Simulation summary

Calculations on Al4Ga3Ba2Si (P-4m2) with r²SCAN yield a nearest neighbours (Al–Si) of 2.63 Å, a nearest neighbours (Ga–Al) of 2.63 Å and a nearest neighbours (Ba–Ga) of 3.49 Å.
With r²SCAN, we obtain for Hf3Fe2Rh (P4/mmm) a nearest neighbours (Hf–Fe) of 2.70 Å and a nearest neighbours (Hf–Rh) of 2.81 Å.
Calculations on Pt2NiO6 (P-31m) with r²SCAN+U yield a nearest neighbours (Pt–O) of 1.98 Å and a nearest neighbours (Ni–O) of 2.07 Å.
Calculations on NpHgRb2Cl6 (R3) with r²SCAN+U yield a nearest neighbours (Np–Cl) of 2.62 Å, a nearest neighbours (Rb–Cl) of 3.29 Å and a nearest neighbours (Hg–Cl) of 3.66 Å.